Calculated properties

Compound & Space group & System & Functional & Remark & Result \\
\hline
TiF2 & Fm-3m & - & DFT-PBEsol & - & largest spin moment on one atom 1.421 μB \\
Fe$_2$Ni$_3$Cd$_3$Ga$_2$ & Cmcm & - & DFT-PBE & - & largest spin moment on one atom 2.460 μB \\
Pd$_2$VO$_4$ & P4$_2$/mbc & - & PBE+U & - & largest spin moment on one atom 1.550 μB \\
MnSe & P6$_3$/mmc & biaxial ε$_∥$ = +1.5%, (10$\bar{1}$0) plane & DFT-PBE & - & largest spin moment on one atom 3.967 μB; energy relative to the unstrained cell 2.446 meV/atom; mean in-plane stress, positive in tension 1.635 GPa \\
CoCrS$_2$Br$_2$ & - & nanosheet & DFT-PBE & - & largest spin moment on one atom 2.659 μB \\
LiFeRhF$_6$ & P4$_2$nm & - & DFT (r2SCAN) & - & largest spin moment on one atom 3.760 μB \\
NaNiW2O8 & P-3m1 & - & PBE+U & - & largest spin moment on one atom 1.740 μB \\
Ni$_2$Cu$_2$N & P4/mmm & - & DFT-PBEsol & - & largest spin moment on one atom 0.226 μB \\
In$_2$MnSnTe$_4$ & I$\bar{4}$2m & biaxial ε$_∥$ = +1.6%, (001) plane & rSCAN & - & largest spin moment on one atom 4.162 μB \\
InGaSe$_2$ & - & point defect $\mathrm{Pb_{In}}$ in a sheet, 1 of 9 replaced & hybrid DFT (HSE06) & - & largest spin moment on one atom 0.207 μB \\
H$_4$CoO$_2$BrCl & Cm & opposite spins on successive (001) layers & AM05 & - & largest spin moment on one atom 2.412 μB \\
Fe$_4$As$_2$O$_9$ & P2$_1$/c & - & PBE+U & - & largest spin moment on one atom 4.290 μB \\
ZrFe$_2$C & Fm$\bar{3}$m & fixed TiFe$_2$C cell & DFT-PBEsol & - & largest spin moment on one atom 0.000 μB \\
Ge$_3$Si$_3$N$_8$ & P$\bar{6}$ & neutral point defect $\mathrm{Vac_{Si}}$, periodic cell with 28 atoms & DFT (r2SCAN) & doubtful & largest spin moment on one atom 0.637 μB \\
Na$_6$CoO$_4$ & P4$_2$/nmc & - & PBE+U & - & largest spin moment on one atom 2.670 μB \\
SbFeO$_2$F$_2$ & C2/c & +2% biaxial strain in (100), no Poisson relaxation & DFT-PBEsol & - & largest spin moment on one atom 3.730 μB; energy relative to the unstrained cell 3.905 meV/atom; mean in-plane stress, positive in tension 2.720 GPa \\